Ni8Ge2Si (C2/m, No. 12) by r2SCAN -> abs. cross section per particle volume (small sphere in water, 400–700 nm) 22 μm²/μm³, abs. cross section per particle volume (small sphere in water, 700–1350 nm) 5.2 μm²/μm³
UAsS (P4/nmm, No. 129) by r2SCAN -> abs. cross section per particle volume (small sphere in water, 400–700 nm) 20 μm²/μm³, abs. cross section per particle volume (small sphere in water, 700–1350 nm) 4.9 μm²/μm³
MgCu4Sn-type LaMgNi4 by r2SCAN -> abs. cross section per particle volume (small sphere in water, 400–700 nm) 19 μm²/μm³, abs. cross section per particle volume (small sphere in water, 700–1350 nm) 4.6 μm²/μm³
RhIr2Cu (P4mm, No. 99) by r2SCAN -> abs. cross section per particle volume (small sphere in water, 400–700 nm) 8.5 μm²/μm³, abs. cross section per particle volume (small sphere in water, 700–1350 nm) 1.8 μm²/μm³